1. Ba2 Mn1 O6 Te1 (Fm-3m): r²SCAN+U largest phonon frequency in the Brillouin zone 687 cm⁻¹, highest LO phonon frequency at Γ 667 cm⁻¹, DOS-weighted average phonon frequency ωav 299 cm⁻¹, Debye temperature ΘD based on the mean phonon frequency ⟨ω⟩ 573 K, largest gap in the vibrational density of states (VDOS) 65 cm⁻¹, ZPE 55.6 meV per atom
2. MnPt3O8 (R-3m): DFT-HSE06 calculated bandgap 2.70 eV
3. Ca1 Se2 (C2/c): r²SCAN+rVV10 Bader volume averaged over Ca sites 14.0 Å3, Bader volume averaged over Se sites 31.2 Å3
4. Mn2 O6 Si1 Sn1 (Pnma): r²SCAN+U+rVV10 E_f -2.26 eV/atom
5. Nb1 O1 S1 (Pm): rVV10 V/N 17.1 Å^3/atom
6. film of orthorhombic PtO2(100) on orthorhombic YBO3(100), lattice match 2: r²SCAN+rVV10 with HSE06 band edges valence band offset (PtO2 relative to YBO3) 1.09 eV, conduction band offset (PtO2 relative to YBO3) -3.92 eV
7. Br7 Ca2 Cs2 K1 (I4/mmm): DFT-HSE06 calculated direct gap Eg^dir 5.65 eV, calculated band gap including spin-orbit coupling 5.32 eV
8. O5 S2 Tb2 Ti2 (I4/mmm): DFT-r2SCAN electric field gradient Vzz at Ti 2.79 ×10²¹ V/m², EFG asymmetry (Ti) 0.00, absolute value of the nuclear quadrupole coupling constant of titanium 16.7 MHz, highest nuclear quadrupole resonance frequency of titanium 3.57 MHz, electric field gradient Vzz at S 0.87 ×10²¹ V/m², EFG asymmetry (S) 0.00
9. chalcopyrite CuInS2: DFT-r2SCAN 1D u_rms(Cu) at 0 K 0.055 Å, 1D u_rms(In) at 0 K 0.041 Å, 1D u_rms(S) at 0 K 0.051 Å
10. Ag2 Co1 La3 (Cmmm): DFT-r2SCAN CIE L* 81, CIE 1976 a* coordinate 1, b* (CIELAB color) 4, chroma (C*ab) 4
11. PbSiGe6 (I-4), -2.25% biaxial strain in the (110) plane, other dimensions held: PET-MAD-S 1.6 (machine-learned potential) elastic strain energy 11.50 meV per atom, mean in-plane stress (negative in compression) -3.509 GPa
12. Br6 Dy1 Fr2 Na1 (Fm-3m): DFT-HSE06 (remark: 4f levels left out) calculated direct gap Eg^dir 5.56 eV, calculated band gap including spin-orbit coupling 5.40 eV, calculated Eg^dir (with SOC) 5.40 eV
13. Au1 Br4 Cl2 Cs2 Cu1 (I4/mmm), -1% uniaxial strain along [100]: DFT-PBEsol (remark: doubtful) hole effective mass (harmonic mean over directions) 0.275 mₑ
14. Cs1 Hg1 Nd1 Se3 (Cmcm): r²SCAN+rVV10 shear modulus μ 16.7 GPa, E-modulus 41.4 GPa, Poisson coefficient 0.24, mass density 6.15 g cm⁻³, bulk modulus (K) 24.9 GPa, elastic anisotropy index Aᵁ 0.98; vs measured: density = 6.219 g/cm³ (orthorhombic, 153 K, calculated from X-ray cell)
15. Ag2 Cd1 Sn1 Te4 (I-4): r²SCAN+rVV10 E_f -0.23 eV/atom
16. Ba2 Ga7 Sn1 (P-4m2): DFT-r2SCAN electron-phonon coupling parameter λep 0.39, percentage of the electron-phonon coupling constant λ from the three lowest branches 15 %, Tc 0.17 K, anisotropic superconducting transition temperature 0.18 K, Tc^McMillan 0.20 K, critical temperature Tc estimated with the Allen–Dynes equation 0.20 K
17. Co1 Fe1 Ni2 (P-3m1): DFT-PBEsol (remark: without LO-TO splitting) highest-frequency Γ mode without LO–TO splitting 298 cm⁻¹
18. Au2 Ca5 N4 (P4/ncc): DFT-r2SCAN V/N 18.8 Å^3/atom
19. YMgAu2Ga2 (P-3m1): DFT-r2SCAN absorption cross section per particle volume (C_abs/V) for a small sphere immersed in water, 400 to 700 nm 21 μm²/μm³, absorption cross section per particle volume (C_abs/V) for a small sphere immersed in water, 700 to 1350 nm 5.5 μm²/μm³
20. rutile SnO2 (P42/mnm), (110) surface, ending in O over Sn2O2: DFT-r2SCAN surface energy γ 1.35 J m-2
21. Cu2 S3 Se1 Si1 Zn1 (Cm): DFT-r2SCAN maximum longitudinal piezoelectric modulus e 0.13 C m⁻², maximum longitudinal piezoelectric strain coefficient 1.2 pC/N, maximum piezoelectric strain constant in shear 2.2 pC/N, magnitude of the hydrostatic piezoelectric coefficient dh 0.5 pC/N, maximum longitudinal piezoelectric voltage coefficient 15.1 mV m/N, largest squared electromechanical coupling coefficient for thickness vibration 0.1 %
22. Au3 Ga2 Y1 (C2/m): DFT-r2SCAN gallium 4p occupation number per atom 2.5, DOS-weighted average of E − EF over occupied Ga 4p states -3.54 eV
23. Ba1 Co2 N3 Nb1 (P2_1/c): DFT-HSE06 calculated direct gap Eg^dir 0.97 eV, mass density 6.07 g cm⁻³
24. Al1 Cu2 La1 (R-3m): vdW-DF2 calculated bandgap 0.00 eV
25. Co4 Nb1 Pt1 (F-43m): DFT-PBEsol E_f -0.24 eV/atom
26. MgPd2As (Fm-3m), on the lattice of MgPd2Sb: MS2 calculated bandgap 0.00 eV
27. Al8 Be1 Mg3 O16 (P6_3mc): DFT-r2SCAN (remark: signs depend on the cell's orientation) purely electronic Pockels coefficient r33 -0.03 pm/V, purely electronic Pockels coefficient r13 0.00 pm/V, purely electronic Pockels coefficient r51 0.00 pm/V
28. Ca2 O8 Ti3 (C2/m), Ti vacancy, site 4h at 0 0.27 0.5, in the growth that favours it most: r²SCAN with HSE06 band edges defect formation energy of the -4 charge state for EF at the valence band edge 12.70 eV
29. Br8 Co2 Cs3 (R-3m): DFT-HSE06 calculated bandgap 0.00 eV
30. Cr2 Lu1 Na1 O8 (I-4m2): DFT-r2SCAN V/N 12.7 Å^3/atom
31. Al1 Ga1 N2 (P4/mmm): DFT-PBEsol lowest optical phonon frequency at Γ (imaginary shown as negative) 224.4 cm⁻¹
32. Cr1 Mo1 Nb2 (Imma): DFT-r2SCAN niobium 4d density of states at the Fermi energy per eV per niobium atom 0.48, molybdenum 4d density of states at the Fermi energy per eV per molybdenum atom 0.47, chromium 3d density of states at the Fermi energy per eV per chromium atom 0.98